First-principles data

Crystal & Space group & Method & Unit cell volume (9 atoms) [Å³] & Volume per atom [Å³] \\
\hline
Hf6CrSn2 & P-62m & MS1 & 184.7 & 20.53 \\